| compound | space group | case | theory | result | lab value |
|---|---|---|---|---|---|
| P3 Ti5 | P63/mcm, no. 193 | - | r²SCAN | σ_abs/V for a small spherical nanoparticle in water at λ = 400–700 nm 18 μm²/μm³; σ_abs/V for a small spherical nanoparticle in water at λ = 700–1350 nm 4.4 μm²/μm³ | - |
| Co1 Hf2 V3 | R-3m, no. 166 | at 10 GPa | MACE-MPA-0 (machine-learned potential) | mean atomic volume 15 Å³ per atom | - |
| ReF6 | Pnma | - | r2SCAN+rVV10 | Re 5d orbital occupancy per atom 3.7; centre of gravity of the occupied Re 5d states with respect to the top of the valence band -6.93 eV; F 2p orbital occupancy per atom 5.4; centre of gravity of the occupied F 2p states with respect to the top of the valence band -5.31 eV | - |
| antiperovskite Ce3AlN | Pm-3m | - | r²SCAN | plasma frequency 2.51 eV; square root of the mean-square Fermi velocity 2.04 ×10⁵ m/s; figure of merit ρ_0λ 24.0 ×10⁻¹⁶ Ω m²; degree of spin polarization of the current -76 % | - |
| InSe(0001) (R3m)/Pb3O4(110) (Pbam) heterointerface | - | - | r2SCAN+rVV10 with HSE06 band edges | ΔE_v (InSe relative to Pb3O4) -0.02 eV; ΔE_c (InSe relative to Pb3O4) -0.64 eV | - |
| Ba1 Co1 Mn1 O5 Y1 | P4mm, no. 99 | - | r2SCAN+U | plasma frequency 2.30 eV; square root of the mean-square Fermi velocity 4.85 ×10⁵ m/s; figure of merit ρ_0λ 46.3 ×10⁻¹⁶ Ω m²; minimum plasma energy ħω_p 0.05 eV; plasma frequency along the direction where it is highest 2.82 eV; product of bulk resistivity and mean free path (ρ_0λ) along the optimal axis 30.9 ×10⁻¹⁶ Ω m² | - |
| PdCuZnAl | P4mm | - | r²SCAN | real part of the dielectric constant at a wavelength of 633 nm -15; imaginary permittivity ε″ at 633 nm 7.6 | - |
| Mg1 O1 | P3m1, no. 156 | H on the O site (site 4 of 6), on 1 of 24 sublattice sites | PBEsol+D3(BJ) | computed width of the largest electronic gap close to E_F 3.600 eV; computed HOMO-LUMO gap 0.000 eV | undoped Mg1 O1 (Fm-3m): band gap = 7.7 eV (approximate) |